{"formula": "monoclinic Na2Ho2B2TeO10", "sg": "P21/c, monoclinic", "xc": "r²SCAN", "elastic constant C11 [GPa]": 174, "elastic constant C12 [GPa]": 87.4, "elastic constant C13 [GPa]": 65.2, "elastic constant C22 [GPa]": 197, "elastic constant C23 [GPa]": 67.9, "elastic constant C33 [GPa]": 206}
{"formula": "Be2Cm2GeO7", "sg": "P-421m", "xc": "r²SCAN", "size of the Ge NMR quadrupolar coupling CQ [MHz]": 6.87, "maximum germanium nuclear quadrupole resonance (NQR) frequency [MHz]": 1.15}